Calculated properties

PbWO5 (Pm) by GGA-PBEsol -> average distance from the Pb site to its 5 nearest neighbors 2.170 Å